DFT results

[r2SCAN meta-GGA] MgHg2Hf3Ti3Ag3 (Cmm2, no. 35), uniaxial strain ε = +0.5% along [010]: maximum first-shell bond length around magnesium = 3.117 Å, average lateral strain = -0.192 %